At the r2SCAN meta-GGA level, a gallium-on-aluminum substitution (GaAl) (site 3 of 7) in Al₇P₂AsSb₄ (R3m, No. 160) (1/28 substitution) shows a lattice parameter a of 4.175 angstrom, a lattice constant c of 71.75 angstrom, an average distance from the dopant site to its 4 nearest neighbors of 2.610 angstrom and a relative change in volume per atom of -0.083 %.
At the HSE06 hybrid DFT level, a defect pair of an arsenic-on-silicon substitution and a boron-on-silicon substitution (AsSi–BSi) in α-quartz silicon dioxide (P3₂21, No. 154) (remark: the host may rearrange around As_Si–B_Si(-2)) shows a metastable E(-/2-) - E_VBM of 5.22 eV and a metastable E_CBM - E(-/2-) of 2.56 eV.
According to DFT-LDA, hcp zinc has a G_iso of 46.9 GPa, an isotropic modulus of elasticity E of 121 GPa, an isotropic Poisson's ratio of 0.293, an elastic stiffness constant C11 of 211 GPa and an elastic stiffness constant C12 of 64.4 GPa. When it is measured, the shear modulus is 41.9 GPa (hexagonal), the Young's modulus is 105 GPa (rolled), the Poisson's ratio is 0.257 (hcp, polycrystal), the C11 is 164 GPa (hexagonal, single crystal) and the C12 is 34.2 GPa (single crystal, 298 K, adiabatic).
At the r²SCAN+rVV10 level, PaHIBr (R3m, No. 160) shows an interband contribution to ε2 at 0.5 eV of 9.2, an interband contribution to ε2 at 0.75 eV of 8.3, an interband contribution to ε2 at 1 eV of 14, an interband contribution to ε2 at 1.25 eV of 6.2, an interband contribution to ε2 at 1.5 eV of 1.7 and an interband contribution to ε2 at 2 eV of 1.1.
According to HSE06+BSE, C₂H₈N₂ (P2₁/c, No. 14) (at a pressure of 3 GPa) has an EB of the lowest-lying direct exciton of 0.741 eV, an optical gap (lowest bright exciton) of 5.405 eV and a BSE refractive index at 589 nm of 1.738.
According to r2SCAN meta-GGA, the (011̄2) facet of AuCrS₂ (R3̄m, No. 166) (S-terminated, with AuCr beneath) has an outward shift δz of outer S atoms with respect to mid-slab of -0.07 angstrom.
At the r²SCAN with HSE06's shift level, amorphous hafnium lanthanum aluminum oxynitride (La/(Hf+La+Al) = 0.17, Al/(Hf+La+Al) = 0.14, N/(N+O) = 0.27) (remark: a learned potential made the glass) shows a calculated optical gap E_opt from Tauc extrapolation of 3.748 eV and a real part of the refractive index at 633 nm of 2.211.
According to r²SCAN+SOC, L1₁-ordered PtCu has a V/N of 13.6 A^3/atom.
According to r2SCAN meta-GGA, MgPd₈As₂ (Cm, No. 8) has an avg. Bader charge (Mg) of 1.61 e, an avg. Bader charge (Pd) of -0.25 e and an avg. Bader charge (As) of 0.21 e.
According to r²SCAN+U+rVV10, (NH₄)₂Fe(C₂O₄)Cl₃·2H₂O (P2₁/m, No. 11) has a ρ of 1.83 g/cm^3.
According to HSE06 with spin–orbit coupling, n-type carriers in TlF (thallium(I) fluoride) (Pbcm, No. 57) has a Seebeck coefficient at 900 K and a carrier concentration of 1e+18 cm⁻³ of -640 uV/K, a Seebeck coefficient at 900 K and a carrier concentration of 1e+19 cm⁻³ of -442 uV/K, a Seebeck coefficient at 900 K and a carrier concentration of 1e+20 cm⁻³ of -249 uV/K and a Seebeck coefficient at 900 K and a carrier concentration of 1e+21 cm⁻³ of -89 uV/K.
According to r²SCAN+U and HSE06, NiGeF6 (R-3) has a static dielectric constant of 4.9.